Calculated properties

According to r2SCAN, beta-Zr [Im-3m] has a R at λ = 450 nm of 43 %, a R at λ = 550 nm of 44 %, a R at λ = 633 nm of 58 % and a R at λ = 650 nm of 61 %.